monoclinic SrRh₃P₃ (C2/m, No. 12); r²SCAN; lightness in the CIE L*a*b* color space: 76; color coordinate a*: 1; CIELAB b*: 3; chroma C*: 3
triclinic Gd₄Sc₄W₃MoO₂₄ (P1, No. 1); r²SCAN; density ρ: 6.88 g/cm³; energy relative to competing phases: 0 meV atom⁻¹; atomization energy per atom: 6.83 eV/atom
tetragonal Bi₂Te (I4₁/amd, No. 141); r2SCAN+rVV10; mean atoms-in-molecules (AIM) basin volume for Bi: 32.1 Å^3; mean atoms-in-molecules (AIM) basin volume for Te: 40.0 Å^3
TlMgF3 (Pm-3m); r2SCAN shifted to the HSE06 gap; direct-transition absorption onset at α = 10 × 10⁴ cm⁻¹: 5.48 eV; direct absorption coefficient at 589 nm: 0.00 per μm; theoretical maximum power conversion efficiency of a 0.5 μm thick solar cell from direct absorption: 0.0 %
Ni7Zn2Ga3 (Fmmm); r²SCAN; Im ε_inter at ħω = 0.5 eV: 60; Im ε_inter at ħω = 0.75 eV: 36; Im ε_inter at ħω = 1 eV: 33; Im ε_inter at ħω = 1.25 eV: 29; Im ε_inter at ħω = 1.5 eV: 22; Im ε_inter at ħω = 2 eV: 14
bcc K(110) grown on rhombohedral NaHoS₂(10-14); r2SCAN+rVV10 (remark: this method failed a lab check: work of separation); work of separation W_sep: 0.293 J m-2
(0 0 1)-oriented tetragonal Sr₂Ti₂As₂OF₂ surface (I4/mmm, No. 139), outermost layer half a layer of Sr, subsurface 2 F and, on the other side, outermost layer half a layer of Sr, subsurface As; r²SCAN; mean surface energy γ: 1.04 J m-2; average isotropic surface stress (positive = tensile): -0.4 N/m
orthorhombic dialuminum trisulfide (Al₂S₃) (Fddd, No. 70); HSE; calculated min. direct gap: 2.69 eV; bandgap calculated with spin–orbit coupling (SOC): 2.48 eV [experiment: Al2S3 (P61): band gap = 4.1 eV]
rhombohedral CuNiSeS (R3m, No. 160); r²SCAN (remark: metallic, and in good metals electrons carry most of the heat); ratio of bulk modulus to shear modulus: 4.38; longitudinal elastic wave velocity (vl): 4.33 km s⁻¹; S-wave velocity VS: 1.81 km s⁻¹; mean sound velocity vm: 2.05 km s⁻¹; Debye characteristic temperature: 232 K; minimum lattice thermal conductivity: 0.64 W/(m·K)
orthorhombic C₁₂H₁₆N₆Zn (Fddd, No. 70); r2SCAN+rVV10; V/N: 9.1 Å^3/atom
cubic Pb₄Ni₄O₁₃ (F-43m, No. 216); r²SCAN; V/N: 11.3 Å^3/atom
orthorhombic OsOBr₂ (Immm, No. 71); RPA@r2SCAN; ΔHf: -0.55 eV/atom
cubic HfRuRhGa (F-43m, No. 216), +4.5% (001) biaxial strain; LDA (VWN); electronic density of states near the Fermi level (within about 0.2 eV): 0.205 states/eV per atom; average band velocity magnitude at EF: 3.723 10⁵ m/s
trigonal Mo₂Ti₂S₃Te₅ (P3m1, No. 156); r2SCAN+rVV10; density ρ: 6.049 g/cm³; mean nearest-neighbour distance: 2.592 angstrom; lattice parameter a: 3.475 angstrom; cell parameter along the c axis: 26.83 angstrom
BaGaAsO (P63mc); r²SCAN; V/N: 23.0 Å^3/atom
LaVₓSc₁₋ₓO₃ (x = 0.25) (Pnma, No. 62), randomly mixed alloy; r2SCAN+U; site-averaged size of the atomic-sphere spin moment on vanadium: 1.51 Bohr magnetons
YScO4 (Cm), at 9 GPa; vdW-DF-C09; calculated bandgap: 3.49 eV
monoclinic CdZn₃Se₃Te (Cm, No. 8); WC; V/N: 25.9 Å^3/atom
Hf2Cu2GaSiAs2 (P-4m2); r²SCAN; bulk modulus K: 131 GPa
Sr3As2 (Pnma), at 300 K; r2SCAN+rVV10; phononic part of the thermal conductivity for heat flow along the crystallographic a axis: 1.4 W/(m·K); κ_lat (b axis): 2.0 W/(m·K); c-axis phonon thermal conductivity kph: 1.1 W/(m·K)
rhombohedral LaGe₃ (R-3m, No. 166); r²SCAN; ΔHf: -0.47 eV/atom
BaPt2SnBi (P21/m); r2SCAN+rVV10; principal EFG component Vzz at the Bi site: -38.8 ×10²¹ V/m²; quadrupole asymmetry parameter for bismuth: 0.41; Bi quadrupolar coupling constant CQ (absolute value): 396 MHz; highest pure quadrupole resonance frequency of bismuth: 65.1 MHz
Sr2SnGe (Amm2); r²SCAN; Im ε_inter at ħω = 3 eV: 14; Im ε_inter at ħω = 5 eV: 5.2
monoclinic niobium(IV) chloride (NbCl₄) (C2/m, No. 12), conduction electrons; r2SCAN + spin-orbit coupling (remark: The undoped crystal's own electrons and holes change the coefficient by 10 μV/K or more up to 10¹⁸ per cm³ at 900 K, and the second set's often at heavier doping and lower temperature too. Those values hang on the gap, and on giving electrons and holes the same relaxation time. r2SCAN usually makes a gap too narrow. HSE06 gives these bands a gap of 2.02 eV); highest power factor normalised by the relaxation time at 300 K: 7.1 ×10¹⁰ W/(m K² s); highest power factor normalised by the relaxation time at 600 K: 12 ×10¹⁰ W/(m K² s); highest power factor normalised by the relaxation time at 900 K: 12 ×10¹⁰ W/(m K² s)
tetragonal Cs₂SeI₄ (I4/mmm, No. 139); HSE; V/N: 54.1 Å^3/atom
GaAl4N2P3 (I-4m2), +0.8% biaxial strain in the (001) plane; r²SCAN; V/N: 15.9 Å^3/atom
tetragonal Nb₃TaTi₄ (P4/mmm, No. 123); MACE-MPA-0 (machine-learned potential) (remark: doubtful: it relaxed to a cell whose proportions differ from the given one's by over 8%); frequency of the lowest Γ-point optical mode (negative values denote imaginary frequencies): 36.63 1/cm
Ge(SO4)2 (C2/m); r2SCAN+rVV10; effective mass of electrons: 0.87 m₀
hexagonal Zr₃RhIr₂Zn₃ (P-62m, No. 189); r²SCAN; Zr 4d orbital occupancy per atom: 3.2; DOS-weighted average of E − EF over occupied Zr 4d states: -2.61 eV; Rh 4d orbital occupancy per atom: 8.6; DOS-weighted average of E − EF over occupied Rh 4d states: -2.54 eV; Ir 5d orbital occupancy per atom: 8.1; DOS-weighted average of E − EF over occupied Ir 5d states: -3.11 eV
tetragonal MnFe₁₁Co₄Pd₂Ni₂ (I4mm, No. 107); r²SCAN; electronic density of states near the Fermi level (within about 0.4 eV): 0.595 states/eV per atom; degree of spin polarisation around EF: -55.17 %; largest atomic spin magnetic moment: 3.360 Bohr magnetons
trigonal tribarium dinitride (Ba₃N₂) (P-3m1, No. 164); r2SCAN+rVV10; bare plasma frequency ωpl: 1.38 eV; vF,rms: 1.98 ×10⁵ m/s; λ × ρ0: 59.9 ×10⁻¹⁶ Ω m²; lowest plasma frequency ωp: 0.48 eV; ωp,max: 1.65 eV; figure of merit ρλ along the optimal transport axis: 42.5 ×10⁻¹⁶ Ω m²
tetragonal Zr₃ScAg₄ (I4mm, No. 107); AM05 (remark: doubtful: it includes the strain energy of another functional's geometry); ΔHf: -0.16 eV/atom